Computed values

[r²SCAN+U] CoPdIrO₆ (P3̄1c, No. 163): zz component of the Co electric-field-gradient tensor in its principal axis system = 10.3 ×10²¹ V/m², quadrupole asymmetry parameter for cobalt = 0.00, magnitude of the Co quadrupole coupling constant = 105 MHz, highest ν_NQR(Co) = 22.5 MHz, zz component of the O electric-field-gradient tensor in its principal axis system = -10.1 ×10²¹ V/m², quadrupole asymmetry parameter for oxygen = 0.39
[r²SCAN] La₂Pd₃Zn₅ (Ibam, No. 72): zz component of the La electric-field-gradient tensor in its principal axis system = 3.60 ×10²¹ V/m², quadrupole asymmetry parameter for lanthanum = 0.55, magnitude of the La quadrupole coupling constant = 17.9 MHz, highest ν_NQR(La) = 3.72 MHz
[r²SCAN+U] Ca₂Fe₂O₅ (Pbam, No. 55): zz component of the Ca electric-field-gradient tensor in its principal axis system = 3.21 ×10²¹ V/m², quadrupole asymmetry parameter for calcium = 0.32, magnitude of the Ca quadrupole coupling constant = 3.17 MHz, highest ν_NQR(Ca) = 0.672 MHz, zz component of the Fe electric-field-gradient tensor in its principal axis system = 5.02 ×10²¹ V/m², quadrupole asymmetry parameter for iron = 0.58
[r²SCAN+rVV10] C2H7N3S (P21/c): zz component of the S electric-field-gradient tensor in its principal axis system = 22.6 ×10²¹ V/m², quadrupole asymmetry parameter for sulfur = 0.41, magnitude of the S quadrupole coupling constant = 37.9 MHz, highest ν_NQR(S) = 19.4 MHz
[r²SCAN] YRuRhSi₂ (I4̄m2, No. 119): zz component of the Y electric-field-gradient tensor in its principal axis system = -6.26 ×10²¹ V/m², quadrupole asymmetry parameter for yttrium = 0.00, zz component of the Ru electric-field-gradient tensor in its principal axis system = 0.94 ×10²¹ V/m², quadrupole asymmetry parameter for ruthenium = 0.00, magnitude of the Ru quadrupole coupling constant = 10.5 MHz, highest ν_NQR(Ru) = 3.14 MHz
[r²SCAN] Bi2PtO4 (P4/ncc): zz component of the Bi electric-field-gradient tensor in its principal axis system = -55.4 ×10²¹ V/m², quadrupole asymmetry parameter for bismuth = 0.60, magnitude of the Bi quadrupole coupling constant = 565 MHz, highest ν_NQR(Bi) = 91.4 MHz, zz component of the O electric-field-gradient tensor in its principal axis system = -7.04 ×10²¹ V/m², quadrupole asymmetry parameter for oxygen = 0.45
[r²SCAN+rVV10] K₂Cu₂HgBr₆ (C2/m, No. 12): zz component of the K electric-field-gradient tensor in its principal axis system = -0.66 ×10²¹ V/m², quadrupole asymmetry parameter for potassium = 0.32, magnitude of the K quadrupole coupling constant = 0.957 MHz, highest ν_NQR(K) = 0.487 MHz, zz component of the Cu electric-field-gradient tensor in its principal axis system = 9.45 ×10²¹ V/m², quadrupole asymmetry parameter for copper = 0.07
[r²SCAN] Sc12NbC7 (R-3): zz component of the Nb electric-field-gradient tensor in its principal axis system = -1.89 ×10²¹ V/m², quadrupole asymmetry parameter for niobium = 0.00, magnitude of the Nb quadrupole coupling constant = 14.6 MHz, highest ν_NQR(Nb) = 2.44 MHz
[r²SCAN] SrVCoAs₂ (I4̄m2, No. 119): zz component of the As electric-field-gradient tensor in its principal axis system = 6.49 ×10²¹ V/m², quadrupole asymmetry parameter for arsenic = 0.36, magnitude of the As quadrupole coupling constant = 48.8 MHz, highest ν_NQR(As) = 24.9 MHz
[r²SCAN+rVV10] K3Y3PuSe8 (R-3m): zz component of the K electric-field-gradient tensor in its principal axis system = -1.34 ×10²¹ V/m², quadrupole asymmetry parameter for potassium = 0.20, magnitude of the K quadrupole coupling constant = 1.95 MHz, highest ν_NQR(K) = 0.981 MHz, zz component of the Y electric-field-gradient tensor in its principal axis system = 1.64 ×10²¹ V/m², quadrupole asymmetry parameter for yttrium = 0.53
[r²SCAN] Zr₂V₃Si (P6₃/mmc, No. 194): zz component of the Zr electric-field-gradient tensor in its principal axis system = -5.58 ×10²¹ V/m², quadrupole asymmetry parameter for zirconium = 0.10, magnitude of the Zr quadrupole coupling constant = 23.8 MHz, highest ν_NQR(Zr) = 7.12 MHz, zz component of the V electric-field-gradient tensor in its principal axis system = -2.86 ×10²¹ V/m², quadrupole asymmetry parameter for vanadium = 0.35
[r²SCAN] Mg5Ag4 (I4/mmm): zz component of the Ag electric-field-gradient tensor in its principal axis system = -2.64 ×10²¹ V/m², quadrupole asymmetry parameter for silver = 0.23